With HSE, we obtain for LaOF in F-43m a cell volume V (Z = 4) of 188.5 Å³.

With GGA-PBE, we obtain for PdNi5Sn2 in Pmm2 a cell volume V (8 atoms) of 109.1 Å³.

With r²SCAN, we obtain for NaFeCr2O8 in C2/m a cell volume V of 318.7 Å³, a number of formula units Z of 2 and a volume per atom of 13.28 Å³.

With MACE-MPA-0 (machine-learned potential), we obtain for Cu2Pb3GeAs6 in P1 a cell volume V of 321.2 Å³ and a number of atoms in the cell of 12.